First-principles data

LiHf3N4 in Pm-3m by r²SCAN -> optical transmission window width above the lowest-energy plasmon 0.75 eV, hyperbolic window width ΔE 0.00 eV, chroma 28, color coordinate L* 35, red–green coordinate a* -1, CIELAB b* -28
TiOF in P4/mmm by r²SCAN -> optical transmission window width above the lowest-energy plasmon 1.91 eV, hyperbolic window width ΔE 0.75 eV, chroma 27, color coordinate L* 75, red–green coordinate a* 3, CIELAB b* 27